Calculated properties

| compound | symmetry | functional | result |
|---|---|---|---|
| Ti3SBr4Cl3 | #143 | r²SCAN+U+rVV10 | J_s 0.13 T |
| IrCo6Fe5 | #65 | r2SCAN | J_s 2.23 T; P(E_F) -55 % |
| TiMn4Pt15 | P4/mmm | r2SCAN | J_s 0.72 T; P(E_F) 21 % |
| MoFrF6 | #71 | r²SCAN+U | J_s 0.047 T |
| ZnIr2Fe | #12 | r2SCAN | J_s 0.81 T; P(E_F) -34 % |
| WTi | #65 | r2SCAN | J_s 0.11 T; P(E_F) 16 % |
| eta-carbide-type Co3W3N | - | r2SCAN | J_s 0.76 T; P(E_F) -9 % |
| SnNi6Mg5 | #65 | r2SCAN | J_s 0.11 T; P(E_F) -31 % |
| BaCe(CO3)2F | R-3m | r²SCAN+U | J_s 0.082 T |
| AgScLa4 | #123 | r2SCAN | J_s 0.019 T; P(E_F) -20 % |
| GaBa3As | #12 | r²SCAN+rVV10 | J_s 0.001 T; P(E_F) -64 % |
| Mn2Fe21B6 | Fm-3m | r2SCAN | J_s 1.61 T; P(E_F) -29 % |
| PuAm2O6 | P-3m1 | r²SCAN+U | J_s 1.39 T; P(E_F) 100 % |
| YLa | #160 | r2SCAN | J_s 0.025 T; P(E_F) -14 % |
| TiCuS2 | #160 | r2SCAN | J_s 0.15 T; P(E_F) -56 % |
| VFrTe2 | #15 | r²SCAN+rVV10 | J_s 0.14 T |
| LiV2P3O11 | #5 | r²SCAN+U | J_s 0.24 T |
| Sr4Cs3F12 | #204 | r2SCAN | J_s 0.027 T; P(E_F) -99 % |